1. YIr2(111)/Cd(0001) interface: r2SCAN+rVV10 work of separation 2.67 J/m², shortest distance across 2.73 Å, contact potential -0.18 eV
2. Y4AgAl3, (110) film, about 10 Å thick, with Ga for the outermost Al: r²SCAN work function 3.28 eV
3. ordered CdMnS0.5Se1.5 [P1], ε_[001] = +1.2%, uniaxial: TPSS hole mass (harmonic mean over directions) 0.653 m_e, largest spin moment on one atom 4.307 μB
4. KTl2WCl8 [P2/m]: r2SCAN+U+rVV10 shifted to the HSE06 gap refractive index at 589 nm (along c) 1.39, refractive index at 589 nm (along b) 1.78, refractive index at 589 nm (perpendicular to the bc plane) 2.07